formula & symmetry & theory & unit-cell volume (24 atoms) [Å³] \\
\hline
Sr4Au4AsP3 & Imm2 & GGA-PBEsol & 580.6 \\